First-principles data

a TiGe2(111) (Fddd)/ZnCN2(110) (I-42d) junction was studied in r²SCAN+rVV10, where its shortest distance across the interface equals 2.07 Å and its interface dipole potential step ΔV equals -0.639 eV.

Within hybrid DFT (HSE06), ordered InSb0.75P0.25 (space group I-42m) is found to have a calculated E_g of 0.5 eV.

amorphous Co-Fe-P-Ni alloy (21 at.% Fe, 15 at.% P and 7 at.% Ni, balance Co) was studied in DFT (r2SCAN) (remark: a learned potential made the glass), where its density ρ equals 8.027 g/cc, its average CN equals 12.3, its average bond length d_avg equals 2.513 Å and its formation energy equals -0.080 eV/atom.

a TiB2(10-11) (P6/mmm)/CuAl2(110) (I4/mcm) junction was studied in r²SCAN+rVV10, where its W_sep equals 2.77 J/m², its shortest distance across the interface equals 2.12 Å and its CPD equals 0.12 eV.